Simulation summary

At the r2SCAN meta-GGA level, CoNiSb$_{2}$ (P-3m1, trigonal) shows a unit cell volume of 67.36 Å³ and a number of formula units Z of 1.
At the r2SCAN+D4 level, Sb(TeO$_{3}$)Cl (Pnma, orthorhombic) shows a unit cell volume (Z = 4) of 439.9 Å³.
According to HSE06 hybrid DFT, HfMo3C2N2 (R-3m) has a unit cell volume (hexagonal axes) of 251.7 Å³ and a number of atoms in the cell of 24.
According to r2SCAN+rVV10, LuAlSe$_{3}$ (P2$_{1}$/m, monoclinic) has a volume of the unit cell of 272.2 Å³ and a number of formula units Z of 2.
According to HSE06 hybrid DFT, SrBiO3 (R-3) has a unit-cell volume (hexagonal axes) of 467.0 Å³ and a number of formula units Z of 6.
At the MACE-MPA-0 (machine-learned potential) level, LaHfSbO$_{6}$ (P312, trigonal) shows a conventional cell volume of 132.1 Å³ and a number of atoms in the cell of 9.
At the r2SCAN+rVV10 level, Rb$_{2}$Ce$_{2}$S$_{5}$ (Cmce, orthorhombic) shows a volume of the unit cell of 946.4 Å³, a number of atoms in the cell of 36 and a volume per atom of 26.29 Å³.
At the GGA-PBEsol level, Sr$_{2}$TiMnO$_{6}$ (P4/mmm, tetragonal) shows a unit cell volume (10 atoms) of 112.9 Å³.
According to GGA-PBEsol, Nb2Co2Ga (P4/mbm) has a cell volume of 139.3 Å³ and a number of formula units Z of 2.
At the r2SCAN meta-GGA level, PdInF6 (P-1) shows a unit cell volume (8 atoms) of 108.5 Å³ and a volume per atom of 13.56 Å³.
According to GGA-PBEsol, PdSnSb2 (Cmmm) has a cell volume V (8 atoms) of 192.8 Å³ and a volume per atom of 24.11 Å³.
According to PBEsol+D3(BJ), Rb$_{2}$SnI$_{6}$ (P2$_{1}$/c, monoclinic) (remark: doubtful: it relaxed to a cell whose proportions differ from the given one's by over 8%) has a unit cell volume (18 atoms) of 683.7 Å³.